Simulation summary

| Formula | Symmetry | Method | Result |
|---|---|---|---|
| Ti2NbAu | P4/mmm, tetragonal | hybrid DFT (HSE06) | cell volume (Z = 1) 67.84 Å³ |
| ordered Mg0.4Zn0.6O | Imm2, orthorhombic | MACE-MPA-0 (machine-learned potential) | cell volume 246.6 Å³; number of atoms in the cell 20 |
| Sr4Zn2As2BiSb | Cm | PET-OMat-S+D3(BJ) (machine-learned potential) | cell volume 592.2 Å³; number of atoms in the cell 20; volume per atom 29.61 Å³ |
| cesium lithium sulfate | Pnma, orthorhombic | r2SCANh | cell volume (28 atoms) 449.1 Å³ |